Computed values

We ran GGA-PBEsol on Zr₂ZnSi in #38 and found that its cell volume V is 143.5 Å³ and its number of atoms in the cell is 8.
We ran GGA-PBE on KLaHf2O6 in C2/m and found that its cell volume V (20 atoms) is 383.4 Å³.
When Ba3O in Cmme is calculated with MACE-MPA-0 (machine-learned potential), the cell volume V is 902.4 Å³ and the number of formula units Z is 4.
When Mg3HgS4 in P-43m is calculated with vdW-DF-cx, the cell volume V is 190.9 Å³ and the number of formula units Z is 1.
We ran LAK on A15 Nb3Al in Pm-3n and found that its cell volume V (8 atoms) is 145.0 Å³.
When In4Sb3N in P-43m is calculated with GGA-PBE, the cell volume V is 242.0 Å³ and the number of atoms in the cell is 8.
We ran HSE06 on LiInSnO₄ in #74 and found that its cell volume V is 355.6 Å³, its number of formula units Z is 4 and its volume per atom is 12.70 Å³.
When CoNi₂Pd in #65 is calculated with GGA-PBE, the cell volume V (8 atoms) is 97.26 Å³.
We ran GGA-PBEsol on Zn₅In₂O₈ in #119 and found that its cell volume V (Z = 2) is 402.0 Å³.
We ran HSE06 on Mg₄Pt₂GaSi in #187 and found that its cell volume V (Z = 1) is 138.2 Å³.
We ran SevenNet-0 (machine-learned potential) on AuSb₂ (gold diantimonide) in #225 and found that its cell volume V (Z = 4) is 325.8 Å³ and its volume per atom is 27.15 Å³.
When Ti₄MoAs₄ in #87 is calculated with r²SCAN, the cell volume V (Z = 2) is 335.7 Å³ and the volume per atom is 18.65 Å³.
When AgAl₃ in #123 is calculated with PET-OMAD-S (machine-learned potential), the cell volume V is 64.55 Å³ and the number of atoms in the cell is 4.
When Ti2CN in R-3m is calculated with GGA-PBEsol, the cell volume V (hexagonal axes, 12 atoms) is 115.1 Å³ and the volume per atom is 9.590 Å³.
We ran GGA-PBE on Cs₆PtI₂ in #225 and found that its cell volume V is 2380 Å³, its number of atoms in the cell is 36 and its volume per atom is 66.12 Å³.
We ran rev-vdW-DF2 on F in I4/m and found that its cell volume V is 244.5 Å³ and its number of atoms in the cell is 16.
We ran PET-OMAD-S (machine-learned potential) on YSc₂GaN₄ in #119 and found that its cell volume V (16 atoms) is 187.3 Å³.
When BaAl₂Sn₂O₈ in #147 is calculated with LAK, the cell volume V is 227.5 Å³ and the number of formula units Z is 1.
We ran r²SCAN on Mo₃Al₂Ge₄ in #5 and found that its cell volume V is 268.9 Å³, its number of atoms in the cell is 18 and its volume per atom is 14.94 Å³.
When CuAl in Pm-3m is calculated with GGA-PBE, the cell volume V (Z = 1) is 26.80 Å³.
We ran r²SCAN on TiNi₄Pt₇ in #2 and found that its cell volume V (12 atoms) is 166.7 Å³.
When La₂Pt₆ZnB in #166 is calculated with r²SCAN, the cell volume V (hexagonal axes, Z = 3) is 552.9 Å³ and the volume per atom is 18.43 Å³.
When SnGeO₃ in #148 is calculated with r²SCAN, the cell volume V (hexagonal axes) is 482.7 Å³ and the number of formula units Z is 6.
When Ti₅Pt₄Au in #123 is calculated with PET-OMat-S (machine-learned potential), the cell volume V is 158.0 Å³ and the number of atoms in the cell is 10.